{"formula": "cubic Cu3Ti4O12", "sg": "Im-3", "xc": "r2SCAN", "plasma frequency [eV]": 1.71, "rms Fermi velocity [×10⁵ m/s]": 2.19, "resistivity times mean free path [×10⁻¹⁶ Ω m²]": 37.6, "spin polarisation of current [%]": 99}
{"formula": "rhombohedral Sc2FeRu3", "sg": "R-3m", "xc": "r2SCAN", "plasma frequency [eV]": 3.83, "rms Fermi velocity [×10⁵ m/s]": 3.62, "resistivity times mean free path [×10⁻¹⁶ Ω m²]": 13.4, "lowest plasma frequency [eV]": 3.40, "highest plasma frequency [eV]": 4.03, "resistivity times mean free path along best axis [×10⁻¹⁶ Ω m²]": 12.4}